Crystal; Symmetry; Functional; Remark; Result
TaRh2; I41/amd; r2SCAN; -; "energy above the convex hull 0.0 meV/atom; cohesive energy E_c 6.91 eV/atom; Fermi-level density of states 0.47 per eV per atom; unenhanced Sommerfeld coefficient γ 3.30 mJ/(mol K²); mass density 14.38 g/cm³; ΔE_f with SOC -0.636 eV/atom"
MnGa12; Im-3, #204; PBEsol+DMFT; -; γ_el 14.47 mJ/(mol K²)
RhPd2Zn5; I4/mmm, #139; r2SCAN; -; "energy above the convex hull 40 meV/atom; cohesive energy E_c 3.08 eV/atom; Fermi-level density of states 0.23 per eV per atom; unenhanced Sommerfeld coefficient γ 4.40 mJ/(mol K²); mass density 9.68 g/cm³"
Ba-122 (BaFe2As2); I4/mmm, #139; r2SCAN; -; "heat capacity at 50 K and constant volume 43.5 J/(mol K); heat capacity at 100 K and constant volume 83.5 J/(mol K); heat capacity at 200 K and constant volume 111.0 J/(mol K); heat capacity at 298 K and constant volume 118.0 J/(mol K); heat capacity at 600 K and constant volume 123.0 J/(mol K); heat capacity at 1000 K and constant volume 124.0 J/(mol K)"
a-Ti0.62Pb0.38O1.62; -; r2SCAN+rVV10; a learned potential made the glass; "vibrational entropy at 300 K 2.78 k_B per atom; vibrational zero-point energy 63.7 meV/atom"
Ca5Mg4Rh4; I4/m; r2SCAN; -; "energy above the convex hull 39 meV/atom; cohesive energy E_c 3.35 eV/atom; Fermi-level density of states 0.38 per eV per atom; unenhanced Sommerfeld coefficient γ 11.6 mJ/(mol K²); mass density 4.08 g/cm³"
TiPtAl; P-62m, #189; r2SCAN; -; "energy above the convex hull 21 meV/atom; cohesive energy E_c 5.62 eV/atom; Fermi-level density of states 0.36 per eV per atom; unenhanced Sommerfeld coefficient γ 2.52 mJ/(mol K²); mass density 9.41 g/cm³; ΔE_f with SOC -0.972 eV/atom"
Mg3Ni; Pnma; r2SCAN; -; "energy above the convex hull 38 meV/atom; cohesive energy E_c 2.50 eV/atom; Fermi-level density of states 0.47 per eV per atom; unenhanced Sommerfeld coefficient γ 4.40 mJ/(mol K²); mass density 2.97 g/cm³"
WV2; Fd-3m, #227; r2SCAN; -; "minimum optical phonon frequency ω_min at the Γ point (imaginary modes negative) 150.8 cm⁻¹; average linear thermal expansion coefficient at 300 K 5.306 ppm/°C; mean Gruneisen parameter ⟨γ⟩ (300 K) 1.475; C_p(300 K) 69.12 J/(mol K); third-law entropy at 298.15 K 82.98 J/(mol K)"
CaNiAl2; Cmcm, #63; r2SCAN; -; "energy above the convex hull 0.0 meV/atom; cohesive energy E_c 3.98 eV/atom; Fermi-level density of states 0.45 per eV per atom; unenhanced Sommerfeld coefficient γ 4.28 mJ/(mol K²); mass density 3.40 g/cm³"
TiCuGa; Imma, #74; r2SCAN; -; "energy above the convex hull 0.0 meV/atom; cohesive energy E_c 4.18 eV/atom; Fermi-level density of states 0.48 per eV per atom; unenhanced Sommerfeld coefficient γ 3.39 mJ/(mol K²); mass density 7.04 g/cm³"
Y5Ru2O12; C2/m; r2SCAN, quasi-harmonic to first order, at constant pressure, with the electrons' part, if any; -; C_p(300 K) from r2SCAN 372 J/(mol K)
SrPdInGa; R3m, #160; r2SCAN; -; "energy above the convex hull 92 meV/atom; cohesive energy E_c 3.41 eV/atom; Fermi-level density of states 0.54 per eV per atom; unenhanced Sommerfeld coefficient γ 5.12 mJ/(mol K²); mass density 6.32 g/cm³"
ordered TaGe0.25Si1.75; P3212, #153; r2SCAN, harmonic, at constant volume; -; harmonic vibrational heat capacity at 298 K calculated with r2SCAN 65.7 J/(mol K)
ZrRuNiIn; F-43m, #216; PBEsol+DMFT; -; γ_el 9.260 mJ/(mol K²)
Hf5MoZn4; P4/mmm, #123; r2SCAN; -; "energy above the convex hull 14 meV/atom; cohesive energy E_c 4.56 eV/atom; Fermi-level density of states 0.43 per eV per atom; unenhanced Sommerfeld coefficient γ 10.1 mJ/(mol K²); mass density 11.59 g/cm³; ΔE_f with SOC -0.227 eV/atom"